DFT results

Calculations on Cu5Ni4Co (P-6m2, hexagonal) with PBEsol (remark: doubtful) yield a cell volume V (Z = 1) of 107.6 Å³. With r2SCAN, we obtain for Pt5Si2 (R-3m, rhombohedral) a cell volume V (hexagonal axes, 21 atoms) of 332.0 Å³. Calculations on α-GaPO4 (P3121) with r2SCAN yield a cell volume V (18 atoms) of 230.8 Å³. Calculations on D022 Ni3Mo (I4/mmm, tetragonal) with EAM (force field) yield a cell volume V of 94.95 Å³ and a number of formula units Z of 2. With r2SCAN, we obtain for PdCa4O6 (R-3c, rhombohedral) a cell volume V (hexagonal axes) of 834.2 Å³ and a number of atoms in the cell of 66. Calculations on Hg5CdSe2Te4 (C2, monoclinic) with r2SCAN yield a cell volume V of 800.8 Å³, a number of formula units Z of 2 and a volume per atom of 33.37 Å³. With r2SCAN, we obtain for Ir12Lu11Sr (P4/mmm, tetragonal) a cell volume V of 453.1 Å³ and a number of atoms in the cell of 24. Calculations on TcCaBa2O6 (I4/m, tetragonal) with PET-OMat-S (machine-learned potential) yield a cell volume V of 299.8 Å³, a number of formula units Z of 2 and a volume per atom of 14.99 Å³. With LDA, we obtain for stannite copper cadmium germanium selenide a cell volume V (Z = 2) of 356.5 Å³. With HSE06, we obtain for Cu3Pd2 (C2/m, monoclinic) a cell volume V of 132.8 Å³ and a number of formula units Z of 2. Calculations on Pb3Ge3Si4 (Cm, monoclinic) with PBE yield a cell volume V (Z = 2) of 552.8 Å³. With HISS, we obtain for BaSrZr2O6 (Imm2) a cell volume V of 283.5 Å³ and a number of atoms in the cell of 20. Calculations on Cu3Mn2Ge (P6_3/mmc, hexagonal) with OFR2 (remark: not the ground state) yield a cell volume V (12 atoms) of 156.7 Å³. Calculations on orthorhombic lanthanum indium oxide (Pnma, orthorhombic) with rVV10 yield a cell volume V (20 atoms) of 292.4 Å³ and a volume per atom of 14.62 Å³. Calculations on CaAl2Si2-type Mg2BaAs2 with SCAN yield a cell volume V of 135.3 Å³ and a number of formula units Z of 1. With OFR2, we obtain for SnAu2Sc (P4/mmm, tetragonal) a cell volume V (Z = 1) of 76.75 Å³ and a volume per atom of 19.19 Å³.